With HSE06 hybrid DFT, we obtain for Ba₂SrWO₆ in C2/m a computed bandgap of 4.35 eV. With HSE06 hybrid DFT, we obtain for PtGeS3 in C2/m a computed bandgap of 2.05 eV. With HSE06 hybrid DFT, we obtain for Ca2SnGeTe4 in Pm a computed bandgap of 1.03 eV. With DD-r2SCANH with spin-orbit coupling, we obtain for 3R-copper indium oxide a computed bandgap of 2.23 eV.